Compound & Symmetry & Theory & Remark & Result \\
\hline
CrWVTi & F$\bar{4}$3m, #216 & r2SCAN & - & magnetization M 0.00 Bohr magnetons per atom \\
Cu$_2$PtHf$_3$ & P$\bar{3}$m1, #164 & r2SCAN & metallic, and in good metals electrons carry most of the heat & Pugh ratio (K/G) 4.45; speed of longitudinal sound waves 3.75 km/s; transverse sound velocity 1.56 km/s; Debye-averaged speed of sound 1.76 km/s; θ$_D$ 203 K; glass limit of κ$_{lat}$ 0.57 W/(m K) \\